{"formula": "ZrPtCuAl", "sg": "No. 216", "xc": "HSE06 hybrid DFT", "elastic stiffness constant C44 [GPa]": 48.04, "Poisson's ratio from the Hill-averaged bulk and shear moduli": 0.397, "longitudinal sound speed in the polycrystalline material [km/s]": 4.651, "polycrystalline transverse sound velocity [km/s]": 1.924, "θD from elastic constants [K]": 257.8}
{"formula": "AuAlTe2", "sg": "No. 122", "xc": "N12", "elastic stiffness constant C44 [GPa]": 28.19, "Poisson's ratio from the Hill-averaged bulk and shear moduli": 0.329, "longitudinal sound speed in the polycrystalline material [km/s]": 3.483, "polycrystalline transverse sound velocity [km/s]": 1.757, "θD from elastic constants [K]": 189.9}